With DFT (PBEsol), we obtain for the (110) surface of UTi [Pmma] a surface energy of 2.31 J/m².
With r2SCAN meta-GGA, we obtain for Y3Cu2Au4 [C2/m, monoclinic] a field gradient Vzz (Cu) of 7.43 ×10²¹ V/m², a field gradient's asymmetry (Cu) of 0.06, a quadrupole coupling size (Cu) of 39.5 MHz and a highest NQR line (Cu) of 19.8 MHz.
Calculations on a LaOCl/arsenene heterobilayer with r2SCAN+rVV10 with HSE06 band edges (remark: this method failed a lab check: barrier for holes) yield a hole barrier from the lower sheet into the upper of 2.40 eV.
With r2SCAN meta-GGA, we obtain for GdCuO2 [P63/mmc] (at 300 K) a frequency below which heat is carried (50%) of 43 cm-1 and a frequency below which heat is carried (90%) of 111 cm-1.
Calculations on Li2ZrCoCu2Al3 [Amm2, orthorhombic] with HSE06 hybrid DFT yield a formation energy of -0.19 eV per atom.
Calculations on MgZn2MnS4 [I-42m, tetragonal] with HSE06 hybrid DFT yield a computed band gap of 3.36 eV.
With HSE06 hybrid DFT, we obtain for BaGd2O4 [Fd-3m, cubic] an electronic permittivity of 3.55, a refractive index of 1.89, a birefringence of 0.000, a reflectance below the gap of 0.094 and an electronic polarisability of 14.1 Å³ per formula unit.
With r2SCAN meta-GGA, we obtain for cubic potassium tantalum oxide (remark: no self-trapped carrier was found) an electron self-trapping energy of 0.00 eV.
With r2SCAN+rVV10, we obtain for BPS4 (boron thiophosphate) [P222, orthorhombic] an electrons per atom (filled shells, B 2p) of 2.3, an electrons per atom (filled shells, P 3p) of 2.8, an electrons per atom (filled shells, S 3p) of 4.3 and a band centre from the valence band top (filled shells, S 3p) of -3.03 eV.
Calculations on Sc3PdSi2 [Pnma] with r2SCAN meta-GGA yield a magnetic moment of 0.08 μB per atom.
Calculations on chalcopyrite zinc germanium diarsenide with DFT (PBEsol) yield a formation energy of -0.13 eV per atom. In experiments on it, the formation enthalpy is -73.2 kJ/mol.
Calculations on Fr2CaBr2Cl2 [I4/mmm, tetragonal] with r2SCAN+rVV10 yield an electron density of states mass of 0.35 m_e, an effective density of conduction states at 300 K of 5.2e+18 per cm³, a distance to the next conduction band of 0.48 eV, a hole mass of 3.1 m_e, a hole density of states mass of 6.0 m_e and an effective density of valence states at 300 K of 3.7e+20 per cm³.
With r2SCAN meta-GGA, we obtain for Sc2Ru5GeB2 [P4/mbm, tetragonal] a wavelength (dip in reflectance) of 530 nm and a reflectance (dip in reflectance) of 38 %.
Calculations on C13H13OP [Pc] with r2SCAN+rVV10 yield a bulk modulus of 13 GPa.
With r2SCAN+rVV10, we obtain for Sr3SnO (111)/Tb (0001) a work of separation of 2.06 J/m², a shortest distance across of 2.43 Å and a contact potential of 0.277 eV.
Calculations on β-tellurium(VI) oxide (-2.4% uniaxial deformation along [0001], cell otherwise fixed) with DFT (PBEsol) yield an electron effective mass of 0.48 electron masses.